With rVV10, we obtain for ordered Al0.25Ga0.75Se2 in P1 a direction-averaged hole mass mh (harmonic mean) of 1.062 m₀, a modulus of rigidity (Hill average) of 12.08 GPa, a Young's modulus (Voigt–Reuss–Hill average) of 30.94 GPa, a maximum phonon frequency at Γ (simulation cell) of 390.4 cm⁻¹, a mixing energy relative to GaSe2 and AlSe2 in the P-1 structure of 1.105 meV per atom and a νH of 0.281.
Calculations on a (100) slab of BaCo2B2 in I4/mmm (12.6 Å thick layer) with PBEsol yield a surface energy of 1.95 J m⁻².
With r2SCAN, we obtain for SrAu2 in I41/amd a position of the reflectivity dip of 650 nm and a reflectivity at the bottom of the spectral dip of 40 %.
Calculations on Si_Pt in L12 Pt3Al (Si doping level: 16.7%) with LAK yield a density of states N(E) averaged over approximately EF ± 0.4 eV of 0.394 states/eV per atom.
Calculations on Co_In in In2TeSe2 in I41md with r2SCAN+rVV10 with HSE06 band edges yield a ZPL of the conduction-band-to-defect transition (initial charge state 0) of 1.47 eV, a relaxation energy for electron capture in charge state 0 of 0.17 eV, a mean phonon energy Eph for capture of an electron by the 0 charge state of 24 meV, a S (Huang–Rhys, lower bound) for e⁻ capture at q = 0 of 7.2, a classical CC-diagram barrier to nonradiative electron trapping by a defect of charge 0 of 2.51 eV and a luminescence peak if a centre of charge 0 captures an electron radiatively of 1.30 eV.
With r2SCAN, we obtain for a (100) slab of magnesium dithiocyanate (Mg(SCN)2) in C2/c a surface electron affinity (semilocal DFT) of 3.13 eV and a surface semi-local DFT ionization potential (IP) of 6.65 eV.
Calculations on the Si(2p) photoemission peak of MgSiAsP in Cc (reference: silicon, in space group 227) with r2SCAN yield a BE relative to the VBM of 99.67 eV, a BE shift of 0.88 eV, an initial-state core-level shift of 0.73 eV and a core-level shift due to final-state effects of 0.15 eV.
With r2SCAN+U, we obtain for BaNiFeF7 in Cc an elastic modulus c46 of 2.5 GPa.
With r2SCAN+rVV10, we obtain for rhombohedral Sb2Te3 in R-3m a root-mean-square displacement of Sb along one axis at 0 K of 0.044 Å and a root-mean-square displacement of Te along one axis at 0 K of 0.041 Å.
Calculations on Sr5NbN5 in Pbcm with r2SCAN + spin-orbit coupling yield a r2SCAN band gap with spin-orbit coupling of 1.52 eV.
With r2SCAN, we obtain for Sc4Ir7Si6 in Im-3m a N(EF) with SOC of 0.40 per eV per atom and a cohesive energy with SOC of 6.33 eV atom⁻¹.
Calculations on the Sn_Si–Ga_Si pair in α-quartz silicon dioxide with PBE0 (remark: the host may rearrange around Ga_Si–Sn_Si(+1)) yield a pair binding energy (positive = bound) for (Ga_Si-Sn_Si)^{+1} formed from Ga_Si^{+1} + Sn_Si^{0} of 0.18 eV.
With GFN1-xTB (tight binding), we obtain for Ga3AlPAs3 in Pmm2 a lowest optical phonon frequency at Γ (imaginary shown as negative) of 56.80 cm⁻¹.
With r2SCAN, we obtain for ZrCu5 in F-43m a mean Zr Bader volume of 13.6 Å^3 and a mean Cu Bader volume of 13.2 Å^3.
Calculations on Zn3Ru8Te19 in Cmc21 with HSE06 yield a computed minimum direct energy gap of 0.72 eV.
With HSE06, we obtain for FrK3Br4 in Cmmm (constrained to the FrK3Cl4 lattice) a lowest optical phonon frequency at Γ (imaginary shown as negative) of 26.33 cm⁻¹.
With r2SCAN+U, we obtain for FeRh2O6 in P-31m a mean atomic volume of 10.4 Å3/atom.
With PBEsol, we obtain for Hf substituting for Ba (6-fold site) in Ba5Co5O14 in P-3m1 (1 in 5) a total spin moment per cell of 9 μ_B and a highest spin moment of any atom of 2.417 μ_B.
Calculations on Ru vacancy in LiMg2RuH7 in P63/mmc with HSE06 (remark: further charges may be stable) yield an E(+2/0) - E_VBM of 2.76 eV, an E_CBM - E(+2/0) of 1.78 eV, an E(0/-2) - E_VBM of 3.56 eV and an E_CBM - E(0/-2) of 0.99 eV.
Calculations on Co3Zn2Pb in P-3m1 with PET-OMat-S (machine-learned potential) yield a compression modulus of 144 GPa.
Calculations on rhombohedral MgAl2Se4(0001) deposited on cubic silicon(111) with r2SCAN+rVV10 with HSE06 band edges yield a valence band offset of MgAl2Se4 with respect to Si of -0.37 eV and a conduction band offset of MgAl2Se4 with respect to Si of 0.47 eV.
With r2SCAN, we obtain for Ca4HfN4 in P-1 a Frohlich constant for electrons of 1.13, a polaron binding energy for electrons of 70 meV, an e⁻ polaron eff. mass of 0.53 m₀, a hole Fröhlich coupling constant of 2.76 and a h⁺ polaron binding energy of 176 meV.
Calculations on the V_O–V_Hf pair in ordered Hf0.5Zr0.5O2 in Pc (modeled as an ordered alloy) with HSE06 (remark: the host may rearrange around v_Hf–v_O(0); v_Hf(0) can rearrange into a lower defect; the host may rearrange around v_Hf(0); v_Hf can rearrange into a lower defect) yield a pair binding energy (positive = bound) for neutral pair from neutral constituents of 6.28 eV.
With r2SCAN+rVV10 and r2SCAN, we obtain for CuAl5Te8 in C2 an elastic modulus c11 of 73.5 GPa, an elastic modulus c12 of 29.1 GPa, an elastic modulus c13 of 11.1 GPa, an elastic modulus c22 of 57.0 GPa, an elastic modulus c23 of 28.7 GPa and an elastic modulus c33 of 73.2 GPa.
With HSE06, we obtain for the S(2p3/2) photoemission peak of MgCd2Se2S in Cmc21 a BE relative to the VBM of 160.02 eV.
Calculations on CaZn2In2 in I4/mmm with r2SCAN yield a computed Eg of 0.00 eV.
Calculations on ruthenium metal (Ru) (+2% [1-100] uniaxial strain, lateral dimensions fixed) with PBEsol yield a density of states N(E) averaged over approximately EF ± 0.2 eV of 0.805 states/eV per atom, a ⟨vF⟩ of 6.480 10⁵ m/s, a ΔE vs. the undeformed cell of 10.03 meV per atom and a uniaxial stress (tension positive) of 11.66 GPa.
With r2SCAN, we obtain for KAuCO3 in Ibca a distance between the nearest carbon and oxygen atoms of 1.27 Å, a distance between the nearest gold and oxygen atoms of 2.07 Å and a distance between the nearest potassium and oxygen atoms of 2.68 Å.
Calculations on Au3VTe4 in P-43m with r2SCAN+rVV10 shifted to the HSE06 gap yield a long-wavelength refractive index of 3.53, an optical dielectric constant of 12.4, an optical constant n at 589 nm of 3.38, an optical absorption edge at 1 μm⁻¹ (direct transitions only) of 1.48 eV, a computed onset energy in excess of the band gap Eg of 0.57 eV and an optical absorption edge at 10 μm⁻¹ (direct transitions only) of 1.66 eV.
Calculations on LuS2 in C2/m with vdW-DF3-opt2 yield a computed minimum direct energy gap of 1.79 eV.
With r2SCAN+rVV10, we obtain for K3Ac2ScS6 in C2/m an electron effective mass me* along the b direction of 0.62 m₀, an electron m* at 10° relative to [101] of 0.69 m₀ and an electron m* at 7° relative to [10−1] of 1.1 m₀.
With r2SCAN, we obtain for SrFe2Al3 in Cmcm a plasma frequency of 1.48 eV, a root mean square (RMS) electron velocity on the Fermi surface of 1.59 ×10⁵ m/s, a bulk resistivity × electron mean free path of 40.6 ×10⁻¹⁶ Ω m², a lowest plasma frequency ωp of 0.97 eV, a Drude plasma energy (maximum over directions) of 1.88 eV and an electrical resistivity times electron mean free path (ρ·λ) for transport along the best axis of 25.2 ×10⁻¹⁶ Ω m².